Calculated properties

crystal; space group; case; method; remark; result
AuSc4Se2S; P2/m; -; r²SCAN; -; formation energy -1.61 eV per atom
Br5 Cs6 Hg1; C2/m; -; r2SCAN+rVV10; -; electron effective mass 2.60 electron masses
Au1 O8 Ru1 S2; P-1; -; r²SCAN; -; "elastic constant (C44) 15.4 GPa; elastic constant (C55) 44.1 GPa; elastic constant (C66) 52.2 GPa; elastic constant (C14) -21.0 GPa; elastic constant (C15) 28.9 GPa; elastic constant (C16) -26.2 GPa"
Au2 Ta1; P4/nmm; (001) surface; r²SCAN; -; surface energy 0.80 J/m²
Bi1 La6 P2 S3; C2/m; -; r2SCAN+rVV10; -; "field gradient Vzz (Bi) -4.12 ×10²¹ V/m²; field gradient's asymmetry (Bi) 0.34; quadrupole coupling size (Bi) 42.1 MHz; highest NQR line (Bi) 6.95 MHz; field gradient Vzz (P) 0.53 ×10²¹ V/m²; field gradient's asymmetry (P) 0.07"
Au1 Bi1 Ni1 Sb1 Sr1; P4/nmm; -; GGA-PBEsol; doubtful: two programs disagree under PBEsol; refractive index at 589 nm 2.611
Ag4 Ca3 Mg2; C2/m; -; r²SCAN; -; "mean Bader basin volume (Ca) 16.4 Å³; mean Bader basin volume (Mg) 11.8 Å³; mean Bader basin volume (Ag) 38.0 Å³"
In1 Pd2 Sr1; Pmma; -; r²SCAN; -; volume 22.7 Å³ per atom
SrPd2F8; C2/m; -; r²SCAN; -; "elastic constant (C11) 66.1 GPa; elastic constant (C12) 32.7 GPa; elastic constant (C13) 18.5 GPa; elastic constant (C22) 127 GPa; elastic constant (C23) 31.1 GPa; elastic constant (C33) 92.6 GPa"
wurtzite-derived Mg2SbN3; Cmc21; temperature: 300; Boltzmann equation in r2SCAN; -; "mean lattice thermal conductivity in r2SCAN at 300 K 41.1 W/(m K); lattice thermal conductivity in its worst direction at 300 K by the Boltzmann equation in r2SCAN 36.67 W/(m K); ratio of the best direction's lattice thermal conductivity to the worst's at 300 K by the Boltzmann equation in r2SCAN 1.29; mean width of the phonons, as a share of their frequency, at 300 K by the Boltzmann equation in r2SCAN 0.48 %; share of the lattice thermal conductivity that is tunnelling between modes at 300 K by the Boltzmann equation in r2SCAN 0.37 %"
BeTe(110) (F-43m)/SiGe(110) (F-43m) heterostructure, lattice match 2; -; -; r2SCAN+rVV10; this method missed its lab check; "valence offset (film less substrate) -0.61 eV; conduction offset (film less substrate) 0.74 eV"
huntite-type LaSc3(BO3)4; -; -; r²SCAN; -; "mean Bader basin volume (La) 18.6 Å³; mean Bader basin volume (Sc) 8.4 Å³; mean Bader basin volume (B) 1.5 Å³; mean Bader basin volume (O) 14.4 Å³"
SrNdCuSe3; Cmcm; -; r2SCAN+rVV10; -; "hole mass (along c) 0.76 m_e; hole mass (along a) 0.80 m_e; hole mass (along b) 1.8 m_e"
K2 Pa2 Te6 U1; C2/m; -; r2SCAN+rVV10; -; "field gradient Vzz (K) -0.80 ×10²¹ V/m²; field gradient's asymmetry (K) 0.04; quadrupole coupling size (K) 1.16 MHz; highest NQR line (K) 0.582 MHz"
Ba3 Lu2 O7; I4/mmm; -; SG4; -; volume 16.5 Å³ per atom
C14H9F3N3; P-1; -; r2SCAN+rVV10; -; calculated least direct gap 0.87 eV